We ran DFT-r2SCAN on trigonal LiBaAsF6 (P312, no. 149) and found that its volume of the unit cell is 141.4 Å³ and its number of formula units Z is 1. When hexagonal Ti2Hg2C (P63/mmc, no. 194) is calculated with DFT-r2SCAN, the unit cell volume is 166.5 Å³ and the number of formula units Z is 2.